Calculated properties

We ran r2SCAN on K2NaCl3 in No. 164 and found that its unit cell volume is 167.4 Å³, its number of atoms in the cell is 6 and its volume per atom is 27.90 Å³.

When Au2Pd2In in No. 12 is calculated with r2SCAN+SOC, the cell volume V (10 atoms) is 168.1 Å³.

When MgZn7SSe7 in No. 156 is calculated with r2SCAN, the volume of the unit cell is 364.3 Å³ and the number of formula units Z is 1.

We ran r2SCAN on La2FeRhSi4 in No. 38 and found that its unit cell volume is 302.1 Å³, its number of atoms in the cell is 16 and its volume per atom is 18.88 Å³.